Computed values

[DFT (PBEsol)] MgCd2ZnTe4 (space group R3m) (remark: doubtful): ε∞ (isotropic average) = 8.102, long-wavelength refractive index n∞ averaged over polarisation directions = 2.846
[DFT (PBEsol)] Ga2BAs2Sb (space group Imm2) (remark: doubtful): ε∞ (isotropic average) = 14.03, lattice thermal conductivity at 300 K, averaged over x, y and z = 30.98 W/(m K), average lattice thermal conductivity of the isotopically pure crystal at 300 K = 31.84 W/(m K), long-wavelength refractive index n∞ averaged over polarisation directions = 3.745
[r2SCAN+D3(BJ)] ZnIn2SiO6 (space group R3, no. 146): ε∞ (isotropic average) = 4.067, long-wavelength refractive index n∞ averaged over polarisation directions = 2.017, signed birefringence (nε − nω) = -0.063
[DFT (r2SCAN)] Ba3Sr2N2S2 (space group Cm, no. 8) (remark: doubtful): ε∞ (isotropic average) = 5.556, long-wavelength refractive index n∞ averaged over polarisation directions = 2.357
[DFT (r2SCAN)] NaInH4 (space group Cmcm, no. 63): ε∞ (isotropic average) = 2.985, long-wavelength refractive index n∞ averaged over polarisation directions = 1.728
[DFT (r2SCAN)] CsRbOsO2F4 (space group Cm, no. 8): ε∞ (isotropic average) = 2.571, long-wavelength refractive index n∞ averaged over polarisation directions = 1.603
[DFT (PBEsol)] CsRbHBr (space group R3m, no. 160): ε∞ (isotropic average) = 2.830, long-wavelength refractive index n∞ averaged over polarisation directions = 1.682, signed birefringence (nε − nω) = 0.012
[r2SCAN+D3(BJ)] HfSi5C6 (space group R3, no. 146), (0001) in-plane biaxial strain of +1.5%: ε∞ (isotropic average) = 7.930, long-wavelength refractive index n∞ averaged over polarisation directions = 2.816, signed birefringence (nε − nω) = 0.070
[DFT (r2SCAN)] Ag3Al2GaO6 (space group C2/m, no. 12): ε∞ (isotropic average) = 5.391, long-wavelength refractive index n∞ averaged over polarisation directions = 2.322
[DFT (PBEsol)] Ag3AuSe2 (space group R32) (remark: doubtful): ε∞ (isotropic average) = 11.33, long-wavelength refractive index n∞ averaged over polarisation directions = 3.366
[r2SCAN+D4] NaCuC2 (space group P4/mmm, no. 123) (remark: doubtful): ε∞ (isotropic average) = 4.616, long-wavelength refractive index n∞ averaged over polarisation directions = 2.148
[DFT (r2SCAN)] Rb2PbCl6 (space group Fm-3m): ε∞ (isotropic average) = 3.028, long-wavelength refractive index n∞ averaged over polarisation directions = 1.740, signed birefringence (nε − nω) = 0.000
[DFT (PBEsol)] KSrRhF6 (space group P312, no. 149), +1.5% biaxial strain parallel to (11-20), zero out-of-plane strain: ε∞ (isotropic average) = 2.388, long-wavelength refractive index n∞ averaged over polarisation directions = 1.545
[AK13] BeMg3SeTe3 (space group P3m1): ε∞ (isotropic average) = 4.654, long-wavelength refractive index n∞ averaged over polarisation directions = 2.157
[DFT (r2SCAN)] CsVOBrCl3 (space group P1, no. 1), (100) in-plane biaxial strain of -1% (remark: doubtful): ε∞ (isotropic average) = 3.315, long-wavelength refractive index n∞ averaged over polarisation directions = 1.821
[r2SCAN+D3(BJ)-ATM] BeZnSe2 (space group Pmn21, no. 31): ε∞ (isotropic average) = 5.992, long-wavelength refractive index n∞ averaged over polarisation directions = 2.448